Within r2SCAN+rVV10 shifted to the HSE06 gap, SrAgScTe2Se (Cmcm, orthorhombic) is found to have a theoretical onset above band gap of 0.38 eV, an onset of direct absorption at 10 per μm of 2.46 eV, a direct absorption at 589 nm of 5.3 per μm and an efficiency of an ideal solar cell 0.5 μm thick by direct absorption of 21.5 %.
the (110) SmCu4Ag surface (F-43m, cubic) (terminated by SmCu2Ag over 2 Cu and, on the other side, terminated by 2 Cu over SmCu2Ag) was studied in r2SCAN, where its mean surface energy equals 1.57 J/m² and its mean tensile surface stress averaged over directions equals 1.0 N/m.
Within r2SCAN+U, with HSE06's ε∞, LTO La2NiO4 is found to have a highest vibration at Γ, with the longitudinal shift of 691 cm⁻¹.
Within SG4, a neutral native Pt interstitial in Pt2AgGa (P4/mmm, tetragonal) (calculated in a cell of 32 atoms) is found to have a density of states within about 0.4 eV of the Fermi level of 0.290 states/eV per atom.